Simulation summary

Compound; Symmetry; Case; Functional; Remark; Result; lab value
Sr4CdSi7; R3; -; DFT-r2SCAN; -; net spin moment 0.0 Bohr magnetons per atom; -
Cr3Sn2Se8; C2/m; at 600 K; DFT-r2SCAN; -; "percentage ratio of third-order to harmonic forces under classical thermal sampling 29; % of heat-carrying phonon scattering from 4ph processes 14; coherences' conductivity κC as a percentage of total lattice thermal conductivity 14"; -
ScRh2PtB; P4/mmm, #123; -; DFT-HSE06; doubtful: it includes the strain energy of another functional's geometry; heat of formation -1.0 eV atom⁻¹; -
ScHf4Ir2Cu3Sn2Ge3; C2; -; DFT-HSE06; -; "calculated smallest direct gap 0.71 eV; calculated Eg^SOC 0.29 eV"; -
AcGeF7; P21/m; -; DFT-r2SCAN; -; "electric field gradient Vzz at Ac 25.0 ×10²¹ V/m²; asymmetry parameter η of the Ac EFG tensor 0.59; electric field gradient Vzz at Ge -1.23 ×10²¹ V/m²; asymmetry parameter η of the Ge EFG tensor 0.54; magnitude of CQ(Ge) 5.82 MHz; maximum germanium nuclear quadrupole resonance (NQR) frequency 0.946 MHz"; -
MgAg6Ge; P4/mmm, #123; -; DFT-r2SCAN; -; ⟨ε2^inter⟩ (800–2500 nm) 41; -
BaSbO3; R-3, #148; -; DFT-r2SCAN; -; ρ_calc 6.68 g/cc; -
WZn6; Fm-3m, #225; -; DFT-r2SCAN; -; "spontaneous magnetization 0.020 T; spin polarisation at the Fermi level -51 %"; -
AgGaTe2; F-43m; -; DFT-r2SCAN; -; energy relative to the P-4m2 ordering 79.51 meV atom⁻¹; -
Mg2HgZnSe4; I-42m, #121; Zn vacancy, growth conditions most conducive to defect formation; r2SCAN+rVV10 with HSE06 band edges; further charges may be stable; formation energy with the Fermi level at midgap 1.84 eV; -
Cs3RbOCl2; Immm, #71; -; r2SCAN+rVV10; -; heat of formation -1.8 eV atom⁻¹; -
NaBC6H3F5; P21, #4; -; r2SCAN+rVV10; -; "formation energy relative to the convex hull 727 meV atom⁻¹; cohesive energy per atom 4.80 eV atom⁻¹; ρ_calc 1.96 g/cc"; -
ScF3; P63/mmc, #194; -; HSE06+BSE; -; "binding energy Eb of the lowest-energy direct exciton 1.359 eV; excitation energy of the lowest-lying bright excitonic state 6.285 eV; refractive index n at 589 nm with electron-hole interaction 1.875"; ScF3 (Pm-3m): refractive index 1.401 (at 589 nm)
SrYO(BO3); Pnma; at 300 K; DFT-r2SCAN; -; "wavenumber below which modes carry 50% of the heat in a polycrystal with 100 nm grains 82 1/cm; wavenumber below which modes carry 90% of the heat in a polycrystal with 100 nm grains 244 1/cm"; -
YTa2Ga2; I4/mmm; -; DFT-r2SCAN; -; "Y 4d contribution to N(EF) in states per eV per Y atom 0.49; Ta 5d contribution to N(EF) in states per eV per Ta atom 1.04; Ga 4s contribution to N(EF) in states per eV per Ga atom 0.011; Ga 4p contribution to N(EF) in states per eV per Ga atom 0.28"; -
Sc3Zn2Ga3; Cmcm, #63; -; DFT-r2SCAN; -; "Ga 4p PDOS per atom integrated over occupied states 3.0; centre of gravity of the occupied Ga 4p states with respect to the Fermi energy -2.60 eV"; -